When orthorhombic Ag2HgGeO4 (space group Fmm2) is calculated with r²SCAN, the optical dielectric constant (real part, 633 nm) is 4.6 and the dielectric loss factor ε″ at 633 nm wavelength is 1.7.

We ran r²SCAN on Hf6ZrC3N4 (space group C2/m) and found that its mean density of states in a window of roughly ±0.4 eV centred on EF is 0.196 states/eV per atom.

We ran MS0 on half-Heusler ZrIrAs (space group F-43m) and found that its atomic volume is 19 A^3/atom.

We ran r²SCAN on cubic Cs2CdFe(CN)6 (space group Fm-3m) and found that its shear modulus μ is 11.3 GPa, its Young's modulus of elasticity is 31.7 GPa, its ν is 0.40, its calculated density is 3.19 g/cm3, its bulk modulus B is 54.3 GPa and its Ranganathan–Ostoja-Starzewski anisotropy index is 7.6.

When monoclinic YBiO4 (space group P21/c) is calculated with r²SCAN, the Pugh's ratio B/G is 2.22, the longitudinal wave velocity is 5.21 km s⁻¹, the shear wave velocity is 2.76 km s⁻¹, the average sound velocity is 3.09 km s⁻¹, the Debye temperature is 387 K and the minimum lattice thermal conductivity is 1.1 W/mK.

We ran r²SCAN on orthorhombic Y2GaSe (space group Cmcm) and found that its bulk modulus B0 is 78 GPa.

We ran r²SCAN on rhombohedral Sc4Au3Sn (space group R-3m) and found that its principal EFG component Vzz at the Sn site is 4.46 ×10²¹ V/m² and its (Vxx − Vyy)/Vzz at the Sn site is 0.00.

When tetragonal Th3Ge2(301) surface (space group P4/mbm) is calculated with r²SCAN, the work function φ is 3.2 eV.

We ran r2SCAN+rVV10 on rhombohedral Tl4Dy3YS8 (space group R-3m) and found that its ΔHf is -1.7 eV/atom.

We ran r2SCAN+rVV10 on monoclinic RbTlHg2Cl6 (space group C2/c) and found that its principal EFG component Vzz at the Rb site is -2.21 ×10²¹ V/m², its (Vxx − Vyy)/Vzz at the Rb site is 0.32, its magnitude of the Rb quadrupole coupling constant is 7.14 MHz, its highest pure quadrupole resonance frequency of rubidium is 3.63 MHz, its principal EFG component Vzz at the Tl site is -8.65 ×10²¹ V/m² and its (Vxx − Vyy)/Vzz at the Tl site is 0.18.

When orthorhombic Tl2SCl6 (space group Immm) is calculated with PET-MAD-S 1.6 (machine-learned potential), the atomic volume is 26 A^3/atom.

We ran PBEsol on FeRhPd2 (space group P4/mmm) (spins parallel) and found that its mean density of states in a window of roughly ±0.4 eV centred on EF is 1.042 states/eV per atom, its spin polarisation of the electronic states near the Fermi level is -15.42 % and its maximum site-projected spin moment is 3.149 μB.